DFT results

When Ba2CaRhO6 (space group Fm-3m) is calculated with r2SCAN meta-GGA, the distance to the next valence band of its spin is 0.12 eV.
When WTaMnO6 (space group P42nm) is calculated with r²SCAN+U, the distance to the next valence band of its spin is 0.04 eV.
We ran r²SCAN+U+rVV10 on MnRbCs2Cl6 (space group I4/mmm) and found that its distance to the next valence band of its spin is 0.72 eV and its distance to the valence top of the other spin is 0.73 eV.
We ran r²SCAN+rVV10 on BaEuI2Br2 (space group P2/c) and found that its distance to the next valence band of its spin is 0.00 eV and its distance to the valence top of the other spin is 2.17 eV.
We ran r²SCAN+rVV10 on TlOsH2Br8 (space group C2/m) and found that its distance to the next valence band of its spin is 0.06 eV.
When PdTlF4 (space group C2/c) is calculated with r2SCAN meta-GGA, the distance to the next valence band of its spin is 0.00 eV.
We ran r2SCAN meta-GGA on IrLiF6 (space group R-3) and found that its distance to the next valence band of its spin is 0.03 eV.
When Mg6MnO8 (space group Fm-3m) is calculated with r²SCAN+U, the distance to the next valence band of its spin is 0.00 eV.
We ran r2SCAN meta-GGA on Er3CeS6 (space group P21/m) and found that its distance to the next valence band of its spin is 0.00 eV and its distance to the valence top of the other spin is 0.84 eV.
We ran r²SCAN+U+rVV10 on Zn2MnBr6 (space group Ibam) and found that its distance to the next valence band of its spin is 0.02 eV.
When MoInOF2 (space group P4/mmm) is calculated with r²SCAN+U, the distance to the next valence band of its spin is 0.00 eV.
We ran r²SCAN+U+rVV10 on CrLiRb2Cl6 (space group P-3m1) and found that its distance to the next valence band of its spin is 0.00 eV.